Crystal	Space group	System	Method	Remark	Result
ordered Hf₀.₈Zr₀.₂Se₂	-	atomically thin sheet, +1.5% biaxial strain in its plane	optPBE-vdW	-	electron affinity 5.1 eV
(112) La₃MoN₅ surface	I4/mcm	half a layer of La₄N₂ termination above 2 N, from the bulk band edges	HSE06	-	surface electron affinity 1.0 eV
NaHoGeO4	Pnma	(010) surface, ending in half a plane of Na over O, from the bulk band edges	HSE06	4f levels left out	surface electron affinity 1.8 eV
ZrSnSe₄	-	atomically thin sheet	r²SCAN	doubtful	electron affinity 4.5 eV
(100) HgSe surface	Pmn2₁	15.8 Å film	HSE06	-	surface electron affinity 4.6 eV
(101) Ag₂GaAlTe₄ surface	I4̄	Te termination above Ga, from the bulk band edges	r²SCAN+rVV10	-	surface electron affinity 4.1 eV
(100) ScSeS surface	P2₁	14.7 Å film	PBEsol	doubtful: the cells may differ in a second way, such as a distortion that only some of them made, so their differences needn't come from the stated change	surface electron affinity 4.0 eV
(101) ordered K₀.₇₅Li₀.₂₅Si surface	Pnma	2 K termination above K, from the bulk band edges	HSE06	-	surface electron affinity 0.8 eV
(100) ordered PbSe₀.₈Te₀.₂ surface	Immm	8.7 Å film	HSE06	-	surface electron affinity 3.4 eV
MgIn2F4	C2/c	(100) surface, ending in In over F, from the bulk band edges	HSE06	-	surface electron affinity 2.2 eV
La2N2Se	C2/c	(101) surface, ending in La over N2Se, from the bulk band edges	HSE06	-	surface electron affinity 1.4 eV
(100) RuPSe surface	P2₁/c	Se termination above Ru, from the bulk band edges	HSE06	-	surface electron affinity 4.7 eV
AgInS2	R-3m	(10-11) surface, ending in half a plane of Ag over S, from the bulk band edges	r²SCAN	-	surface electron affinity 5.3 eV
Ca(N3)2	Fddd	(011) surface, ending in N over N, N and Ca, from the bulk band edges	HSE06	-	surface electron affinity 2.6 eV
LiLa2IrO6	P21/c	(001) surface, ending in La2O2 over 2 O, from the bulk band edges	r²SCAN	-	surface electron affinity 3.0 eV
(100) TlFeSe₂ surface	C2/m	10.3 Å film	HISS	not the ground state; doubtful	surface electron affinity 3.8 eV
CaAgF3	Pnma	(001) surface, ending in 2 F over F, from the bulk band edges	HSE06	-	surface electron affinity 3.0 eV
(010) ZnSiO₃ surface	Pnc2	7.2 Å film	r²SCAN	-	surface electron affinity 3.5 eV
(110) Ba₂MnTaO₆ surface	I4/mmm	Ba₂O₂ termination above MnTaO₄, from the bulk band edges	r²SCAN+U	-	surface electron affinity 1.6 eV
(011̄2) Ba₇CaIr₂O₁₂ surface	R32	2 Ba (out of Ba₃Ca) termination above O, from the bulk band edges	r²SCAN	The ionisation energy lies outside the usual range, so it may be wrong	surface electron affinity 1.1 eV
(001) wolframite-type MgMoO₄ surface	-	O termination above O and MgMo, from the bulk band edges	r²SCAN	-	surface electron affinity 5.2 eV
(011̄2) BaCa₆O(PO₄)₄ surface	R3̄m	BaO termination above 2 O, from the bulk band edges	HSE06	-	surface electron affinity -0.6 eV
PrB3O6	C2/c	(110) surface, ending in O over O and B, from the bulk band edges	r²SCAN	4f levels left out	surface electron affinity 1.7 eV
(100) MgPb₆S₇ surface	C2/m	12.9 Å film	HSEsol	-	surface electron affinity 3.1 eV
(010) arsenopyrite-type RhP₂ surface	P2₁/c	P termination above Rh, from the bulk band edges	HSE06	-	surface electron affinity 5.0 eV
(111̄) ZnGa₂VO₆ surface	C2/c	ZnO termination above Ga, from the bulk band edges	HSE06	-	surface electron affinity 4.4 eV
(101̄0) LaAlH₆ surface	R3̄m	H termination above 2 H and LaAl, from the bulk band edges	HSE06	-	surface electron affinity 3.1 eV
MnSbS2Cl	Pnma	(010) surface, 5.7 Å film	r²SCAN+rVV10	not the ground state	surface electron affinity 4.6 eV
Mg4CdTe5	R3m	(11-20) surface, 4.6 Å film	PBEsol	-	surface electron affinity 3.2 eV
(010) FrCuAs surface	C2/m	8.3 Å film	PBEsol	-	surface electron affinity 3.8 eV
(0001) InNbO₃ surface	R3̄	In termination above 3 O, from the bulk band edges	r²SCAN	-	surface electron affinity 3.4 eV
(001) La₂ZrS₅ surface	Pnma	3 S termination above S, Zr, La₂S, La₂S, Zr, S, 3 S and 2 S, from the bulk band edges	HSE06	-	surface electron affinity 4.4 eV